Simulation summary

At the PET-OMat-S (machine-learned potential) level, AuZrMg (P4/nmm) shows a unit cell volume of 123.4 Å³ and a number of formula units Z of 2. At the PBEsol level, Al4CdSb4S (R3m) (remark: doubtful: it relaxed to a cell whose proportions differ from the given one's by over 8%) shows a unit cell volume (hexagonal axes) of 852.8 Å³ and a number of atoms in the cell of 30. According to PBEsol, NbZr2Hf2N5 (R-3m) has a unit cell volume (hexagonal axes, 30 atoms) of 340.9 Å³. At the rVV10 level, GeBiSb3Te7 (P3m1) shows a unit cell volume (Z = 1) of 402.7 Å³ and a volume per atom of 33.56 Å³. According to MACE-MPA-0+D3(BJ) (machine-learned potential), high quartz (SiO2) has a unit cell volume (Z = 3) of 124.3 Å³. According to PET-OMAD-S (machine-learned potential), AuRuSc2 (P4/mmm) has a unit cell volume (Z = 1) of 69.20 Å³. At the r2SCAN+rVV10 level, NbSrSe3 (Pnma) shows a unit cell volume (Z = 4) of 496.6 Å³. According to r²SCAN, Ti6MnSn2 (P-62m) has a unit cell volume (Z = 1) of 158.8 Å³ and a volume per atom of 17.65 Å³.